Within DFT (r2SCAN), Ba₃Nb₆Si₄O₂₆ (P6̄2m) is found to have a unit cell volume of 547.2 Å³, a number of formula units Z of 1 and a volume per atom of 14.03 Å³.
CaScAsSe (R3m) was studied in DFT (r2SCAN), where its unit cell volume (hexagonal axes) equals 280.2 Å³ and its number of atoms in the cell equals 12.
Within PET-OMAD-S (machine-learned potential), HfZr₂N₃ (hafnium zirconium nitride) (I4/mmm) is found to have a unit cell volume (Z = 2) of 139.7 Å³.
Within PET-OMat-S (machine-learned potential), TaWTe₈ (tantalum tungsten telluride) (P422) is found to have a unit cell volume (10 atoms) of 298.9 Å³ and a volume per atom of 29.89 Å³.
Within CHGNet 0.3.0 (machine-learned potential), LuScV2O8 (I-4m2) is found to have a unit cell volume of 303.5 Å³, a number of atoms in the cell of 24 and a volume per atom of 12.65 Å³.
Within PET-OMat-S (machine-learned potential), LaScPtCoZn₄ (Amm2) is found to have a unit cell volume (Z = 2) of 292.9 Å³ and a volume per atom of 18.31 Å³.
Within hybrid DFT (HSE06), MoRh intermetallic (Cmmm) is found to have a unit cell volume of 115.4 Å³ and a number of atoms in the cell of 8.
AgCuSb (silver copper antimonide) (P4/nmm) was studied in DFT-PBEsol, where its unit cell volume (6 atoms) equals 109.4 Å³.
Ra₂Yb(BO₃)₂ (C2/m) was studied in DFT (r2SCAN), where its unit cell volume equals 323.2 Å³, its number of formula units Z equals 2 and its volume per atom equals 14.69 Å³.
Within DFT (r2SCAN), ScTi4Mn2 (I4/mmm) is found to have a unit cell volume of 244.7 Å³ and a number of formula units Z of 2.
Within DFT (r2SCAN), Hf₃AgAu₂Zn₆ intermetallic (Immm) is found to have a unit cell volume (Z = 2) of 389.9 Å³ and a volume per atom of 16.25 Å³.
Sc2CdS4 (Fd-3m) was studied in MACE-MPA-0 (machine-learned potential), where its unit cell volume (Z = 8) equals 1279 Å³.
Within DFT-PBEsol, AgRu7 (Fm-3m) is found to have a unit cell volume (32 atoms) of 437.7 Å³.
Mg₅CrNi₂O₈ (magnesium chromium nickel oxide) (P4/mmm) was studied in DFT-PBEsol, where its unit cell volume equals 148.2 Å³ and its number of atoms in the cell equals 16.
Bi2Te2Se (R-3m) was studied in HSE06+D3, where its unit cell volume (hexagonal axes) equals 458.1 Å³ and its number of atoms in the cell equals 15.
CsTlSeO₄ (I4̄) was studied in r2SCAN+rVV10, where its unit cell volume (14 atoms) equals 380.1 Å³ and its volume per atom equals 27.15 Å³.
KTlGeSe₃ (C2/m) was studied in r2SCAN+rVV10, where its unit cell volume equals 720.7 Å³ and its number of atoms in the cell equals 24.
ZnCd₂In₃P₃Se₃ (Cm) was studied in hybrid DFT (HSE06), where its unit cell volume equals 630.9 Å³, its number of formula units Z equals 2 and its volume per atom equals 26.29 Å³.
Within WC, MoAsP (C2/m) is found to have a unit cell volume of 190.7 Å³ and a number of atoms in the cell of 12.
Within r2SCAN+rVV10, SrMnSn intermetallic (P4/nmm) is found to have a unit cell volume (Z = 2) of 165.6 Å³ and a volume per atom of 27.60 Å³.
LaYS₂ (lanthanum yttrium sulfide) (P4/mmm) was studied in SCAN, where its unit cell volume equals 93.14 Å³ and its number of formula units Z equals 1.
CaPaF₆ (calcium protactinium fluoride) (Fm3̄m) was studied in DFT (r2SCAN), where its unit cell volume equals 706.9 Å³ and its number of formula units Z equals 4.
CdCN2 (C2/m) was studied in DFT-PBEsol, where its unit cell volume equals 104.9 Å³ and its number of formula units Z equals 2.
Within PET-OMat-S (machine-learned potential), InGa₃P₂Bi₂ (Pm) is found to have a unit cell volume (8 atoms) of 223.5 Å³ and a volume per atom of 27.93 Å³.